First-principles data

At the DFT-HSE06 level, Rb2NaPu3O12 (R-3m) shows a calculated band gap of 2.48 eV.
At the MACE-MPA-0 (machine-learned potential) level, Zn2Si (R-3m) (remark: without LO-TO splitting) shows a top optical phonon of 319 cm-1.
At the DFT-r2SCAN level, tetragonal ZrTa2Ga4 (I4/mmm) shows a quadrupole coupling size (Ta) of 2038 MHz, a highest NQR line (Ta) of 437 MHz, a field gradient Vzz (Ga) of -8.19 ×10²¹ V/m², a field gradient's asymmetry (Ga) of 0.17, a quadrupole coupling size (Ga) of 33.9 MHz and a highest NQR line (Ga) of 17.0 MHz.
According to DFT-r2SCAN, DyAl3 (Pm-3m) has a bulk modulus of 85 GPa.
According to r2SCAN+rVV10, yttrium fluorosulfide (0001) [P63/mmc] with a Sr2PdO3 (001) [Immm] overlayer has a work of separation of 1.21 J/m², a shortest distance across of 2.25 Å and an interface dipole of -3.27 eV.
At the DFT-r2SCAN level, the (001) orthorhombic InZrF5 surface (Cmce) shows a surface energy of 0.33 J/m2.
According to DFT-r2SCAN, rhombohedral TiP2Se6 (R3) has a powder d of 10.0 pm/V, a largest d with pump and harmonic polarised alike of 14.3 pm/V and a Miller ratio of 0.020 pm/V.
At the DFT-r2SCAN level, the (101) tetragonal LaCu2Ge2 surface (I4/mmm) (La-terminated, with Cu beneath) shows a work function of 1.89 eV.
At the PET-OMat-S (machine-learned potential) level, rhombohedral ScGaB2O6 (R-3) shows a shear modulus (Hill average) of 91.77 GPa, a Young's modulus (Hill average) of 233.5 GPa, an elastic constant C11 of 360.8 GPa, an elastic constant C12 of 131.8 GPa, an elastic constant C13 of 91.32 GPa and an elastic constant C33 of 233.3 GPa.
At the DFT-r2SCAN level, CuGeAs2 (I-42d) shows a volume of 21.3 Å³/atom.
At the PBEsol + spin-orbit coupling level, cubic La4Sb3 (I-43d) shows a plasma energy of 2.0 eV, a root mean square Fermi speed of 0.20 ×10⁶ m/s, a states of both spins at Fermi level of 1.17 per eV per atom, an electron phonon coupling lambda of 0.55, a transport electron phonon coupling of 0.57 and a phonon energy below which half of the transport coupling lies of 9.9 meV.
According to r2SCAN+rVV10, amorphous silicon yttrium potassium calcium oxide (Y/(Si+Y+K+Ca) = 0.29, K/(Si+Y+K+Ca) = 0.13, Ca/(Si+Y+K+Ca) = 0.06) (remark: a learned potential made the glass) has a harmonic heat capacity (500 K) of 0.741 J/(g K) and a harmonic heat capacity (600 K) of 0.777 J/(g K).
According to PET-OMAD-S (machine-learned potential), monoclinic scandium dioxide (ScO2) (C2/m) has a mean lattice thermal conductivity at 300 K of 23.41 W/(m K) and a mean lattice thermal conductivity at 300 K with a single isotope of each element of 23.43 W/(m K).
According to DFT-r2SCAN, the (001) surface of PtSnTe (Pca21) (ending in Te over Pt) has a work function of 5.11 eV.
At the DFT-r2SCAN level, RbNa2P (Pmmn) shows an electronic permittivity by r2SCAN of 6.07.
According to r2SCAN+rVV10, orthorhombic EuAl2Se2S2 (Cccm) has a calculated band gap of 1.00 eV.
At the r2SCAN shifted to the HSE06 gap level, orthorhombic MgHF (Pmn21) shows a refractive index at 589 nm (along a) of 1.62, a refractive index at 589 nm (along b) of 1.53 and a refractive index at 589 nm (along c) of 1.59.
According to SevenNet-0 (machine-learned potential), a neutral O vacancy (next to 2 Zr) in Ba3Zr2TiO9 (P-3m1) (30-atom cell, from the pure elements) has a defect formation energy of 5.82 eV.
At the DFT-r2SCAN level, the (100) surface of Pd2Sn (Pnma) (ending in Pd over Pd and Sn) shows a surface energy of 1.05 J/m2.
At the DFT-HSE06 level, substitutional S on the P site next to substitutional S on the P site in gallium phosphide (GaP) (remark: the host may rearrange around S_P–S_P(0); shallow levels aren't counted) shows a lowest stable charge of 0 e.
At the vdW-DF2 level, hexagonal Y6FeSn2 (P-62m) shows a net moment of 0.04 μB/atom.
At the DFT-PBEsol level, hexagonal LiTaSe2 (P63/mmc) (cell parameters taken from LiTaS2) shows a lowest optical phonon at the zone centre (negative if imaginary) of 58.57 cm⁻¹.
At the PET-OMat-S (machine-learned potential) level, AsTe2 (C2/m) shows a volume of 30.1 Å³/atom.
At the r2SCAN+U level, the (111) surface of TiBO3 (C2/c) (ending in O over TiBO) shows a moment within spheres of topmost atoms (Ti) of 0.70 μB.
At the DFT-r2SCAN level, BaAsF5 (Pbcm) shows a highest mode slope of 0.7 cm-1/GPa, a highest mode Gruneisen parameter of 0.03, a least Gruneisen parameter of modes from 50 cm-1 of -0.3 and a bulk modulus of 26 GPa.
According to r2SCAN + spin-orbit coupling, electrons in the conduction band of cubic MgCd3S4 (P-43m) has a highest power factor over relaxation time (300 K) of 1.8 ×10¹⁰ W/(m K² s), a highest power factor over relaxation time (600 K) of 5.0 ×10¹⁰ W/(m K² s) and a highest power factor over relaxation time (900 K) of 9.0 ×10¹⁰ W/(m K² s).
According to DFT-HSE06, orthorhombic KCoO2 (Pna21) has a mean altermagnetic splitting in HSE06 of 0.021 eV.
According to DFT-r2SCAN, La4TaN5 (I4/m) has a shear modulus of 77 GPa and a Young's modulus of 195 GPa.
According to strained cells' stresses (r2SCAN+rVV10), orthorhombic PdSeS (P212121) has a longitudinal modulus, as AMSET was given it of 81 GPa.
At the DFT-r2SCAN level, orthorhombic Pr3Pd6Sb5 (Pmmn) shows an electrons per atom (filled shells, Sb 5p) of 3.5 and a band centre from the Fermi level (filled shells, Sb 5p) of -3.38 eV.
According to DFT (LDA), rhombohedral CsCu4P3 (R-3m) has a density of states within about 0.2 eV of the Fermi level of 0.463 states/eV per atom.
According to DFT-r2SCAN, hexagonal Hf6NiBi2 (P-62m) has a bulk modulus of 121 GPa.